Calculations on AlGa2N3 in P3m1 with PBEsol yield a unit cell volume of 66.47 Å³ and a number of formula units Z of 1.
With HSE06, we obtain for SrIrCuZn in R3m a unit cell volume (hexagonal axes, Z = 3) of 257.7 Å³.
With MACE-MPA-0+D3(BJ) (machine-learned potential), we obtain for Ga2GeSe in I-42d a unit cell volume (16 atoms) of 379.5 Å³.
Calculations on C24H16FeN10Se2 in P-1 with r2SCAN+rVV10 yield a unit cell volume of 567.1 Å³ and a number of formula units Z of 1.
Calculations on B3 magnesium telluride with AM05 yield a unit cell volume (Z = 4) of 270.9 Å³.
With SevenNet-l3i5 (machine-learned potential), we obtain for SrZnAsF in P4/nmm a unit cell volume of 157.8 Å³ and a number of formula units Z of 2.
With r2SCAN, we obtain for wurtzite-stannite Ag2HgGeS4 a unit cell volume of 370.2 Å³ and a number of atoms in the cell of 16.
Calculations on InSbSe2 in No. 123 with optPBE-vdW yield a unit cell volume of 108.9 Å³ and a number of formula units Z of 1.
With LDA, we obtain for SnGeSeTe in No. 8 a unit cell volume of 210.3 Å³, a number of formula units Z of 2 and a volume per atom of 26.29 Å³.
Calculations on Cs8Na2In2OS7 in No. 1 with r2SCAN+rVV10 yield a unit cell volume (Z = 1) of 657.8 Å³.
Calculations on zinc arsenide in No. 63 with r2SCANh yield a unit cell volume of 400.2 Å³ and a number of atoms in the cell of 20.
With MACE-MPA-0 (machine-learned potential), we obtain for InGaPAs in No. 6 a unit cell volume of 201.3 Å³ and a number of formula units Z of 2.
Calculations on Co2Ge3 in No. 15 with PBEsol yield a unit cell volume (Z = 4) of 288.7 Å³.
With r2SCAN+rVV10, we obtain for ThBi2 in P4/nmm a unit cell volume (6 atoms) of 190.4 Å³ and a volume per atom of 31.73 Å³.
Calculations on IrAu7 in No. 225 with PBEsol yield a unit cell volume of 530.5 Å³, a number of atoms in the cell of 32 and a volume per atom of 16.58 Å³.
With BLYP, we obtain for beryllium iodide in No. 142 (remark: it relaxed far from the starting structure) a unit cell volume (96 atoms) of 4301 Å³.